Simulation summary

Formula & Space group & System & Theory & Remark & Result \\
\hline
Al₁₁KO₁₆F₂ & R3̄m & (0001)-oriented surface & DFT-r2SCAN & - & E_surf 0.17 J/m^2 \\
N₂O₄IF₅ & P1̄ & - & r²SCAN+rVV10 & - & C44 12.9 GPa; C55 8.6 GPa; C66 6.5 GPa; C14 1.7 GPa; C15 -0.7 GPa; C16 0.6 GPa \\
MnMo₃Ta₄ & P4/mmm & - & DFT-r2SCAN & - & V_zz(Mn) -3.23 ×10²¹ V/m²; electric field gradient asymmetry η at the manganese nucleus 0.00; Mn quadrupolar coupling constant C_Q (absolute value) 25.8 MHz; highest Mn NQR frequency 7.73 MHz \\
MnSO₄Cl & C2/c & - & r²SCAN+U & - & formation energy -1.57 eV/atom \\
Ca₂Sr₂BaF₁₀ & I4/mmm & - & DFT-r2SCAN & without LO-TO splitting & highest Γ-point phonon frequency 407 1/cm \\
Cd(BH₄)₂ (cadmium tetrahydroborate) & P4₂nm & - & DFT-r2SCAN & - & theoretical min. direct gap 4.30 eV \\
Ga₅Ru₆Mg & Immm & - & DFT-r2SCAN & - & C11 342 GPa; C12 144 GPa; C13 108 GPa; C22 280 GPa; C23 149 GPa; C33 340 GPa \\
GaBPAs & R3m & - & GLLB-SC & - & average electron effective mass 0.31 mₑ \\
La2Pd5Si2 & P4/mmm & (112) surface & DFT-r2SCAN & - & WF 3.79 eV \\
Zr4Pd2O & Fd-3m & neutral Pd vacancy, Pd-rich & DFT-r2SCAN & - & unrelaxed defect formation energy 2.79 eV \\
sinoite (disilicon dinitride oxide) & - & vanadium-for-Si substitution & DD-RSH-CAM & - & emission FWHM at 300 K for electron capture in charge state 0 0.84 eV \\
La5AsTe4 & I4/mmm & - & r²SCAN+rVV10 & - & bulk modulus 62 GPa \\
TbCoSi2 & Cmcm & - & anisotropic Eliashberg theory in r²SCAN & - & r2SCAN superconducting critical temperature from the anisotropic Eliashberg equations with any spin–orbit coupling (SOC) correction applied 1.2 K \\
TiAlN₂(001) (P4/mmm) [rock salt (100)]/vanadium(100) (Im3̄m) & - & - & r²SCAN+rVV10 & - & separation work 5.33 J/m^2; closest atomic contact across the interface 2.06 Å; work function difference (TiAlN₂ minus V) -2.15 eV \\
P4/nmm BiOF(001) on R3m MoS2(0001) & - & - & r²SCAN+rVV10 & - & separation work 0.37 J/m^2; closest atomic contact across the interface 3.06 Å; interface dipole 0.14 eV \\
Cs2AcLaTeS3 & Pm & - & BLYP & - & V/N 39.3 A^3/atom \\
TaNb2W5 & Cmcm & - & PET-MAD-S 1.6 (machine-learned potential) & - & V/N 16.7 A^3/atom \\
TiGeSi₂O₈ & Immm & +1.6% biaxial strain in the (001) plane, other dimensions held & DFT-r2SCAN & - & lowest zone-center optical phonon frequency (negative if imaginary) 126.9 1/cm; direction-averaged optical dielectric constant 4.454; isotropically averaged refractive index n(λ → ∞) 2.111 \\
B2PSb & P-4m2 & +1.12% shear strain between [110] and [001] & PET-MAD-S 1.6 (machine-learned potential) & - & average κ_L at 300 K 181.2 W m⁻¹ K⁻¹; κ_L (⊥ c, 300 K) 196.7 W m⁻¹ K⁻¹; c-axis κ_lat at 300 K 150.1 W m⁻¹ K⁻¹; Tr(κ_L)/3 at 300 K with zero isotopic mass variance 236.0 W m⁻¹ K⁻¹ \\
Rh₉YCa₂ & R3̄m & - & DFT-r2SCAN & - & ⟨V_Bader⟩(Ca) 12.7 Å³; ⟨V_Bader⟩(Y) 14.8 Å³; ⟨V_Bader⟩(Rh) 18.4 Å³ \\
Al₃Pd₂Ti₃ & Immm & - & DFT-r2SCAN & - & C11 170 GPa; C12 93.1 GPa; C13 129 GPa; C22 176 GPa; C23 114 GPa; C33 186 GPa \\
Ca₄Bi₂O(001) (I4/mmm)/Ca₃SnO(100) (Pm3̄m) & - & - & r²SCAN+rVV10 & - & separation work 0.849 J/m^2; closest atomic contact across the interface 2.20 Å; interface dipole 0.425 eV \\
Pt₂NbTi & P4/mmm & - & DFT-r2SCAN & - & C_abs/V of a small sphere in water (400–700 nm) 13 μm²/μm³; C_abs/V of a small sphere in water (700–1350 nm) 4.0 μm²/μm³ \\
Be₄Ni₂Si & P6₃mc & - & DFT-r2SCAN & - & number of interstitial electrons per formula unit 2.12 \\
Mn₂NaCs₃Cl₉ & P3̄m1 & - & r²SCAN+U+rVV10 & - & closest Mn–Cl contact distance 2.41 Å; closest Na–Cl contact distance 2.71 Å; closest Cs–Cl contact distance 3.55 Å \\
HgBeS2 & Pna21 & Be vacancy, in the growth that favours it most & r²SCAN with HSE06 band edges & further charges may be stable & midgap formation energy 1.25 eV \\
ZnBa₂O₃ & C2/c & interstitial F & r²SCAN, against HSE06's band edges & - & donor depth below E_c 3.22 eV; deepest defect level measured from the nearest band edge 1.19 eV; defect acceptor level above the valence band edge 1.19 eV \\
Pd₂RhCaB & P4/mmm & - & DFT-r2SCAN & - & V/N 15.1 A^3/atom \\
Zn₄AgTi & P4/mmm & - & DFT-r2SCAN & - & reflectivity at 450 nm 59 %; reflectivity at 550 nm 55 %; reflectivity at 633 nm 56 %; reflectivity at 650 nm 56 % \\
Rb₂TeBr₄I₂ & I4/m & neutral antisite Te on the I sublattice, 36-atom cell, from the pure elements & r²SCAN+rVV10 & - & defect formation energy 2.23 eV \\
Zr3Ta2Ga3C & P63/mcm & (11-22) surface & DFT-r2SCAN & - & WF 3.79 eV \\
CoNbTi₄ & C2/m & - & DFT-r2SCAN & - & magnetisation μ_0M 0.044 T; degree of spin polarisation at the Fermi energy 5 % \\